Task: estimate the r²SCAN result for monoclinic Li$_2$CeS$_3$ in C2/m.
Answer: energy above the ground-state hull 18 meV atom⁻¹, atomisation energy per atom 4.43 eV atom⁻¹ and density 3.41 g/cm3